With HSE, we obtain for a Br substitutional on S in MgPSeS$_{2}$ [C2/m, no. 12] a (+1/0) thermodynamic transition level above the valence band edge of 1.71 eV, a donor ionization energy (+1/0) of 1.74 eV, an acceptor ionization energy (0/−1) of 1.95 eV and a (0/−1) thermodynamic transition level below the conduction band edge of 1.50 eV. With r2SCAN+rVV10 with HSE06 band edges, we obtain for a N substitutional on Se in SnCdCuAgSe$_{4}$ [I$\bar{4}$, no. 82] an acceptor ionization energy (0/−1) of 0.03 eV and a (0/−1) thermodynamic transition level below the conduction band edge of 0.58 eV. Calculations on Pm on Zr's site in ZrOTe [P4/nmm] with HSE (remark: 4f levels left out) yield an acceptor ionization energy (0/−1) of 0.02 eV and a (0/−1) thermodynamic transition level below the conduction band edge of 1.27 eV. With HSE, we obtain for a S substitutional on O in baddeleyite-type HfO$_{2}$ a (+4/+2) thermodynamic transition level above the valence band edge of 1.46 eV, a (+4/+2) thermodynamic transition level below the conduction band edge of 4.22 eV, a (+2/0) thermodynamic transition level above the valence band edge of 2.02 eV, a (+2/0) thermodynamic transition level below the conduction band edge of 3.66 eV, an acceptor ionization energy (0/−1) of 5.57 eV and a (0/−1) thermodynamic transition level below the conduction band edge of 0.12 eV. With HSE, we obtain for a N substitutional on O in TaGaSr$_{2}$O$_{6}$ [I4/m, no. 87] (site 4e at 0 0 0.25) a (+3/+2) thermodynamic transition level above the valence band edge of 0.53 eV, a (+3/+2) thermodynamic transition level below the conduction band edge of 5.14 eV, a (+2/0) thermodynamic transition level above the valence band edge of 1.57 eV, a (+2/0) thermodynamic transition level below the conduction band edge of 4.09 eV, an acceptor ionization energy (0/−1) of 1.74 eV and a (0/−1) thermodynamic transition level below the conduction band edge of 3.92 eV. With DD-RSH-CAM, we obtain for an O monovacancy in V$_{2}$CaO$_{6}$ [C2/m, no. 12] (site 4i at 0.09 0 0.73) (remark: further charges may be stable) a (+2/+1) thermodynamic transition level above the valence band edge of 2.09 eV and a (+2/+1) thermodynamic transition level below the conduction band edge of 4.32 eV. With HSE, we obtain for a Ga substitutional on Sn in SnNiZr half-Heusler an acceptor ionization energy (0/−1) of 0.03 eV and a (0/−1) thermodynamic transition level below the conduction band edge of 0.55 eV. With HSE, we obtain for Ge on P's site in fibrous red P [P-1] (site 2i at 0.29 0.37 0.33) a (+1/0) thermodynamic transition level above the valence band edge of 0.44 eV, a donor ionization energy (+1/0) of 1.90 eV, an acceptor ionization energy (0/−1) of 1.11 eV and a (0/−1) thermodynamic transition level below the conduction band edge of 1.24 eV.